Crystal & Space group & Case & Functional & Remark & Result \\
\hline
CrIr$_{2}$Pd & No. 166 & - & r2SCAN meta-GGA & - & Curie–Weiss temperature -1140 K \\
(11$\bar{2}$0) Y$_{2}$CF$_{2}$ surface & No. 164 & 5.4 Å film & HSE03+SOC & - & calculated bandgap 0.9 eV \\
YAl$_{2}$N$_{3}$ & No. 44 & - & r2SCAN meta-GGA & - & lowest ω$_{opt}$(Γ) (< 0 if imaginary) 172.3 cm-1; ε$_{∞}$ (isotropic average) 5.342; direction-averaged n(0) 2.311 \\
AlB2-type NbB$_{2}$ & No. 191 & +1.6% biaxial strain in the (10-10) plane & PBEsol+SOC & - & electronic density of states near the Fermi level (within about 0.2 eV) 0.350 states/eV per atom; average Fermi velocity 8.044 10⁵ m/s; elastic strain energy 9.175 meV/atom; average in-plane stress (σ$_{xx}$ + σ$_{yy}$)/2 (tensile > 0) 9.857 GPa \\
Sc$_{2}$Pd$_{3}$Sn$_{2}$ & No. 160 & - & r2SCAN+D3(BJ) & - & formation energy from the elements -0.9 eV per atom \\
InB$_{4}$N$_{4}$P & No. 160 & arsenic substituting for phosphorus (AsP), 14.3% As & r2SCAN meta-GGA & - & lattice constant a 2.883 Å; lattice parameter c 36.84 Å; doped-site bond distance d$_{avg}$, averaged over the 4 nearest neighbours 1.953 Å; relative change in mean atomic volume 0.622 % \\
BaMg$_{5}$Sb$_{4}$ & No. 164 & - & r2SCAN+rVV10 & - & barium electric field gradient (V$_{zz}$) -3.11 ×10²¹ V/m²; Ba quadrupolar asymmetry parameter η$_{Q}$ 0.00; Ba quadrupolar coupling constant C$_{Q}$ (absolute value) 17.8 MHz; highest pure quadrupole resonance frequency of barium 8.88 MHz \\
a-Hf$_{0.7}$Zn$_{0.3}$O$_{x}$ & - & - & r2SCAN+rVV10 & a learned potential made the glass & phonon heat capacity C$_{v}$(100 K) in the harmonic approximation 0.134 J/(g K); phonon heat capacity C$_{v}$(150 K) in the harmonic approximation 0.195 J/(g K); phonon heat capacity C$_{v}$(200 K) in the harmonic approximation 0.242 J/(g K); phonon heat capacity C$_{v}$(250 K) in the harmonic approximation 0.277 J/(g K); phonon heat capacity C$_{v}$(300 K) in the harmonic approximation 0.303 J/(g K); phonon heat capacity C$_{v}$(400 K) in the harmonic approximation 0.335 J/(g K) \\
NaSr$_{3}$UO$_{6}$ & No. 167 & - & r2SCAN+U & - & E_above_hull 0.0 meV/atom; ρ 5.86 g/cm3 \\
Y$_{6}$AgGa$_{5}$ & No. 65 & - & r2SCAN meta-GGA & - & d$_{NN}$(Y–Ga) 3.04 Å; d$_{NN}$(Y–Ag) 3.11 Å \\
CsTmSiS4 & P212121 & - & r2SCAN+rVV10 and r2SCAN & - & max. thickness-shear k² 0.0 %; largest thin-film piezoelectric coefficient e$_{31}$,f 0.04 C m⁻²; maximum harvesting FOM (e$_{31}$,f)²/(ε_0ε_r) 0.02 GPa \\
ZnTl3AsSe4 & P1 & - & HSE06 hybrid DFT & - & calculated bandgap 0.8 eV \\